Computed values

r2SCAN predicts that elpasolite Rb₂KScF₆ has a conventional cell volume (40 atoms) of 734.8 Å³. LDA predicts that scandium indium boride (Sc₃InB₄) (No. 47) has a unit cell volume of 97.53 Å³ and a number of atoms in the cell of 8. r2SCAN gives bismuth magnesium telluride (Bi₂MgTe₄) (No. 166) a unit cell volume (hexagonal axes, 21 atoms) of 708.1 Å³. vdW-DF2 predicts that tantalum sulfide (TaS₂) (No. 166) has a unit cell volume (hexagonal axes, Z = 3) of 196.1 Å³. PBE+D3 predicts that 15R-ZnS (R3m) has a conventional cell volume (hexagonal axes) of 596.0 Å³ and a number of atoms in the cell of 30. r2SCAN predicts that BaAuGe (Fmm2) has a volume of the unit cell (Z = 16) of 1353 Å³ and a volume per atom of 28.19 Å³. AM05 gives strontium iridium arsenide (SrIr₂As₂) (No. 139) a cell volume V (Z = 2) of 196.6 Å³. PBEsol+D3 gives K₅AuO₂Te (No. 123) a conventional cell volume of 256.7 Å³ and a number of atoms in the cell of 9. r²SCAN-L predicts that magnesium mercury telluride (MgHgTe₂) (No. 122) has a unit cell volume of 555.9 Å³, a number of formula units Z of 4 and a volume per atom of 34.74 Å³. PBE gives InGaAl2P4 (P-4m2) a unit cell volume of 177.1 Å³ and a number of atoms in the cell of 8. r2SCAN predicts that intermetallic TaVNi₁₂Ga₂ (No. 139) has a unit cell volume of 360.0 Å³ and a number of formula units Z of 2. CHGNet 0.3.0 (machine-learned potential) gives hexagonal K₃Sb a unit-cell volume of 351.3 Å³ and a number of formula units Z of 2.